Simulation summary

hexagonal CdS(11-20)/BAs(110) junction
functional: r²SCAN+rVV10
work of separation W_sep: 0.66 J m⁻²
shortest interatomic distance across the interface: 1.87 Å
interfacial dipole: -0.36 eV

hexagonal NbN(10-10)/Cu(100) junction
functional: r²SCAN+rVV10
work of separation W_sep: 2.02 J m⁻²
shortest interatomic distance across the interface: 2.00 Å
work function difference (NbN minus Cu): 0.89 eV

Cu3TaSe4(110)/GeSe(001) junction
functional: r²SCAN+rVV10
work of separation W_sep: 0.50 J m⁻²
shortest interatomic distance across the interface: 2.29 Å
interfacial dipole: 0.54 eV

TaSi2(10-10)/AgInS2(110) junction
functional: r²SCAN+rVV10
remark: this method failed a lab check: work of separation
work of separation W_sep: 1.73 J m⁻²

Fddd SrN6(011) on Pn-3m Cu2O(110)
functional: r²SCAN+rVV10
work of separation W_sep: 0.669 J m⁻²
shortest interatomic distance across the interface: 1.83 Å
interfacial dipole: -0.115 eV

Fm-3m Cu(111) on F-43m ZnS(110), fit 3
functional: r²SCAN+rVV10
remark: this method failed a lab check: work of separation
work of separation W_sep: 1.16 J m⁻²

PbZrO3(100)/Ag2O(110) junction
functional: r²SCAN+rVV10
work of separation W_sep: 1.35 J m⁻²
shortest interatomic distance across the interface: 2.08 Å
interfacial dipole: -0.32 eV

TaSb2(001)/AgAlSe2(101) junction
functional: r²SCAN+rVV10
remark: this method failed a lab check: work of separation
work of separation W_sep: 1.56 J m⁻²

Cu2HgSiTe4(001)/Sb2Se3(100) junction
functional: r²SCAN+rVV10
work of separation W_sep: 0.30 J m⁻²
shortest interatomic distance across the interface: 2.39 Å
interfacial dipole: 0.26 eV

Sr4As2O(110)/LaNbO4(22-1) junction
functional: r²SCAN+rVV10
work of separation W_sep: 0.70 J m⁻²
shortest interatomic distance across the interface: 2.34 Å
interfacial dipole: -1.11 eV

CaF2(110)/ZnSnP2(110) junction
functional: r²SCAN+rVV10
work of separation W_sep: 0.79 J m⁻²
shortest interatomic distance across the interface: 2.13 Å
interfacial dipole: -1.97 eV

In(110)/InSe(0001) [P-6m2] junction
functional: r²SCAN+rVV10
remark: this method failed a lab check: work of separation
work of separation W_sep: 0.31 J m⁻²

TbAs(100)/TaSi2(0001) junction
functional: r²SCAN+rVV10
work of separation W_sep: 1.98 J m⁻²
shortest interatomic distance across the interface: 2.63 Å
work function difference (TbAs minus TaSi2): -0.269 eV

InGaAs2(100) [zincblende (110)]/SrBi2O4(100) junction, coincidence cell 2
functional: r²SCAN+rVV10
work of separation W_sep: 0.355 J m⁻²
shortest interatomic distance across the interface: 2.24 Å
interfacial dipole: 1.71 eV

ZrGe(001)/InSiTe3(0001) junction
functional: r²SCAN+rVV10
remark: this method failed a lab check: work of separation
work of separation W_sep: 1.03 J m⁻²

AlAs(110)/SnSe(100) [Pnma] junction
functional: r²SCAN+rVV10
work of separation W_sep: 0.339 J m⁻²
shortest interatomic distance across the interface: 2.50 Å
interfacial dipole: 0.572 eV

KBr(001) (rock salt type) covered by Ir(111)
functional: r²SCAN+rVV10
remark: this method failed a lab check: a work of adhesion's change between two substrates
work of separation W_sep: 0.520 J m⁻²
work of adhesion Wad (at most 2γ_metal): 0.515 J m⁻²
wetting angle θ: 145 °

Pt(100)/LaMg3(100) junction
functional: r²SCAN+rVV10
work of separation W_sep: 4.30 J m⁻²
shortest interatomic distance across the interface: 2.50 Å
work function difference (Pt minus LaMg3): 2.45 eV

Fm-3m RbI(100) on R-3m Cs2O(10-14), fit 3
functional: r²SCAN+rVV10
work of separation W_sep: 0.241 J m⁻²
shortest interatomic distance across the interface: 2.77 Å
interfacial dipole: 0.746 eV

Fm-3m Ag(110) on I-42d MgGeAs2(110)
functional: r²SCAN+rVV10
remark: this method failed a lab check: work of separation
work of separation W_sep: 1.29 J m⁻²

BeS(110)/Te(10-10) junction
functional: r²SCAN+rVV10
work of separation W_sep: 0.25 J m⁻²
shortest interatomic distance across the interface: 2.70 Å
interfacial dipole: 0.48 eV

Pt2Si(100) (ThH2 type) covered by W(110)
functional: r²SCAN+rVV10
work of separation W_sep: 4.31 J m⁻²
work of adhesion Wad (at most 2γ_metal): 4.31 J m⁻²
wetting angle θ: 84 °
equilibrium interfacial distance d0: 2.14 Å

cubic CdS(110)/LaScO3(001) junction
functional: r²SCAN+rVV10
work of separation W_sep: 1.22 J m⁻²
shortest interatomic distance across the interface: 2.28 Å
interfacial dipole: 0.88 eV

Na2HgO2(001)/rhombohedral BaTiO3(11-20) junction
functional: r²SCAN+rVV10
work of separation W_sep: 0.495 J m⁻²
shortest interatomic distance across the interface: 2.20 Å
interfacial dipole: -1.31 eV